r2SCAN+rVV10 run on KNdGeS₄ (P2₁), absolute temperature 600 K finished: 50% thermal conductivity accumulation frequency at 100 nm grain size = 34 cm-1, 90% thermal conductivity accumulation frequency at 100 nm grain size = 160 cm-1